r2SCAN meta-GGA gives platinum monogermanide (PtGe) [C2/m, No. 12] an elastic stiffness C44 of 54.0 GPa, an elastic stiffness C55 of 36.9 GPa, an elastic stiffness C66 of 37.5 GPa, an elastic stiffness C15 of -1.8 GPa, an elastic stiffness C25 of -1.5 GPa and an elastic stiffness C35 of 0.3 GPa.
r2SCAN+rVV10 predicts that La<sub>6</sub>P<sub>5</sub> [C2/m, No. 12] has an elastic stiffness C46 of 15.7 GPa.
r2SCAN meta-GGA predicts that Hf2Ni [I4/mcm] has an elastic stiffness C11 of 187 GPa, an elastic stiffness C12 of 164 GPa, an elastic stiffness C13 of 95.1 GPa, an elastic stiffness C33 of 182 GPa, an elastic stiffness C44 of 24.2 GPa and an elastic stiffness C66 of 17.7 GPa.
r2SCAN meta-GGA predicts that Sn<sub>2</sub>CaSr<sub>2</sub> [P4/mbm, No. 127] has an elastic stiffness C11 of 65.1 GPa, an elastic stiffness C12 of 19.6 GPa, an elastic stiffness C13 of 21.1 GPa, an elastic stiffness C33 of 51.0 GPa, an elastic stiffness C44 of 27.1 GPa and an elastic stiffness C66 of 36.1 GPa.
r2SCAN+rVV10 and r2SCAN gives Ba<sub>2</sub>TeSe<sub>5</sub> [Cm, No. 8] an elastic stiffness C44 of 26.1 GPa, an elastic stiffness C55 of 25.5 GPa, an elastic stiffness C66 of 22.9 GPa, an elastic stiffness C15 of -1.6 GPa, an elastic stiffness C25 of -10.5 GPa and an elastic stiffness C35 of -3.0 GPa.
r2SCAN+rVV10 predicts that silver tetrafluoroaurate (AgAuF<sub>4</sub>) [C2/c, No. 15] has an elastic stiffness C11 of 62.9 GPa, an elastic stiffness C12 of 37.3 GPa, an elastic stiffness C13 of 37.7 GPa, an elastic stiffness C22 of 78.2 GPa, an elastic stiffness C23 of 50.3 GPa and an elastic stiffness C33 of 52.4 GPa.
r2SCAN meta-GGA gives Nb2Ru2In [Cmcm] an elastic stiffness C44 of 76.9 GPa, an elastic stiffness C55 of 103 GPa and an elastic stiffness C66 of 112 GPa.
r2SCAN meta-GGA predicts that LaY2Co2B2N3 [I4/mmm] has an elastic stiffness C11 of 296 GPa, an elastic stiffness C12 of 130 GPa, an elastic stiffness C13 of 117 GPa, an elastic stiffness C33 of 283 GPa, an elastic stiffness C44 of 90.3 GPa and an elastic stiffness C66 of 125 GPa.
r2SCAN+rVV10 and r2SCAN gives InCuTeS [Cc, No. 9] an elastic stiffness C11 of 98.8 GPa, an elastic stiffness C12 of 35.6 GPa, an elastic stiffness C13 of 54.2 GPa, an elastic stiffness C22 of 98.5 GPa, an elastic stiffness C23 of 53.8 GPa and an elastic stiffness C33 of 82.8 GPa.
r2SCAN meta-GGA gives LaAuZn2Si [Imm2] an elastic stiffness C11 of 161 GPa, an elastic stiffness C12 of 43.0 GPa, an elastic stiffness C13 of 83.3 GPa, an elastic stiffness C22 of 165 GPa, an elastic stiffness C23 of 75.5 GPa and an elastic stiffness C33 of 145 GPa.
r2SCAN+rVV10 predicts that elpasolite cesium sodium lanthanum bromide has an elastic stiffness C11 of 41.3 GPa, an elastic stiffness C12 of 8.3 GPa and an elastic stiffness C44 of 7.1 GPa.
r2SCAN+rVV10 predicts that lanthanum antimonide (LaSb) [P4/mmm, No. 123] has an elastic stiffness C11 of 127 GPa, an elastic stiffness C12 of 33.7 GPa, an elastic stiffness C13 of 35.9 GPa, an elastic stiffness C33 of 103 GPa, an elastic stiffness C44 of 1.7 GPa and an elastic stiffness C66 of 42.4 GPa.
r2SCAN+rVV10 gives Pt<sub>2</sub>CuF<sub>12</sub> [P-1, No. 2] an elastic stiffness C45 of 2.3 GPa, an elastic stiffness C46 of -1.4 GPa and an elastic stiffness C56 of -5.8 GPa.
r2SCAN+rVV10 predicts that C5H4O3 [P21/c] has an elastic stiffness C11 of 27.9 GPa, an elastic stiffness C12 of 12.5 GPa, an elastic stiffness C13 of 18.0 GPa, an elastic stiffness C22 of 24.4 GPa, an elastic stiffness C23 of 10.3 GPa and an elastic stiffness C33 of 17.7 GPa.
r2SCAN+rVV10 predicts that C₁₂H₁₂AgN₃O₃S [P1̄] has an elastic stiffness C11 of 25.7 GPa, an elastic stiffness C12 of 9.1 GPa, an elastic stiffness C13 of 14.0 GPa, an elastic stiffness C22 of 22.8 GPa, an elastic stiffness C23 of 8.1 GPa and an elastic stiffness C33 of 22.7 GPa.
r2SCAN meta-GGA gives SnCuCa [Imm2, No. 44] an elastic stiffness C44 of 34.8 GPa, an elastic stiffness C55 of 48.8 GPa and an elastic stiffness C66 of 34.5 GPa.
r2SCAN meta-GGA predicts that Rh<sub>3</sub>YGe<sub>2</sub> [P6/mmm, No. 191] has an elastic stiffness C11 of 285 GPa, an elastic stiffness C12 of 83.9 GPa, an elastic stiffness C13 of 122 GPa, an elastic stiffness C33 of 363 GPa and an elastic stiffness C44 of 87.0 GPa.
r2SCAN meta-GGA predicts that Pd<sub>3</sub>RhSi<sub>2</sub> [Pmc2<sub>1</sub>, No. 26] has an elastic stiffness C11 of 271 GPa, an elastic stiffness C12 of 157 GPa, an elastic stiffness C13 of 171 GPa, an elastic stiffness C22 of 299 GPa, an elastic stiffness C23 of 156 GPa and an elastic stiffness C33 of 224 GPa.
r2SCAN+U gives TiLa<sub>2</sub>BaO<sub>5</sub> [Immm, No. 71] an elastic stiffness C11 of 227 GPa, an elastic stiffness C12 of 57.7 GPa, an elastic stiffness C13 of 90.3 GPa, an elastic stiffness C22 of 200 GPa, an elastic stiffness C23 of 92.8 GPa and an elastic stiffness C33 of 258 GPa.
r2SCAN meta-GGA predicts that Ga<sub>2</sub>La<sub>3</sub>Si<sub>4</sub> [C2/m, No. 12] has an elastic stiffness C44 of 37.4 GPa, an elastic stiffness C55 of 30.8 GPa, an elastic stiffness C66 of 66.5 GPa, an elastic stiffness C15 of -16.8 GPa, an elastic stiffness C25 of -4.9 GPa and an elastic stiffness C35 of -12.8 GPa.
r2SCAN meta-GGA gives Rh<sub>6</sub>ZrGe<sub>4</sub> [P-6m2, No. 187] an elastic stiffness C11 of 308 GPa, an elastic stiffness C12 of 148 GPa, an elastic stiffness C13 of 176 GPa, an elastic stiffness C33 of 280 GPa and an elastic stiffness C44 of 90.3 GPa.
r2SCAN meta-GGA gives Al<sub>4</sub>FeSc<sub>2</sub>Ge<sub>2</sub> [I4/mmm, No. 139] an elastic stiffness C11 of 181 GPa, an elastic stiffness C12 of 55.5 GPa, an elastic stiffness C13 of 53.6 GPa, an elastic stiffness C33 of 206 GPa, an elastic stiffness C44 of 56.0 GPa and an elastic stiffness C66 of 64.0 GPa.
r2SCAN meta-GGA gives ZnNi<sub>3</sub>B<sub>2</sub> [C2/m, No. 12] an elastic stiffness C46 of 5.3 GPa.
r2SCAN meta-GGA gives Ga<sub>5</sub>Pd<sub>5</sub>Ca<sub>2</sub> [Pmmm, No. 47] an elastic stiffness C11 of 212 GPa, an elastic stiffness C12 of 82.0 GPa, an elastic stiffness C13 of 85.4 GPa, an elastic stiffness C22 of 150 GPa, an elastic stiffness C23 of 64.2 GPa and an elastic stiffness C33 of 140 GPa.